Within PET-OMat-S (machine-learned potential), SnPtS2Te2 (Imm2) is found to have a cell volume of 655.4 Å³, a number of formula units Z of 4 and a volume per atom of 27.31 Å³. NbFe4Al5 (C2/m, #12) was studied in DFT-r2SCAN, where its cell volume (Z = 2) equals 251.6 Å³. Within DFT-PBEsol, NbRu4Mo5 (P4/mmm, #123) is found to have a cell volume of 149.5 Å³ and a number of formula units Z of 1. AlBSF4 (P21/c, #14) was studied in r2SCAN+rVV10, where its cell volume (28 atoms) equals 337.4 Å³. ordered Zr0.25Hf0.5Ti0.25O2 (Pm, #6) was studied in DFT (LDA), where its cell volume (12 atoms) equals 230.6 Å³ and its volume per atom equals 19.22 Å³. TeO2 (Pnma) was studied in DFT-r2SCAN, where its cell volume (12 atoms) equals 176.6 Å³ and its volume per atom equals 14.72 Å³. Within r2SCAN+rVV10, Ba2SiS4 (Ama2, #40) is found to have a cell volume (Z = 4) of 783.7 Å³. AgTaS3 (Cmcm, #63) was studied in DFT-PBE, where its cell volume equals 377.8 Å³ and its number of formula units Z equals 4.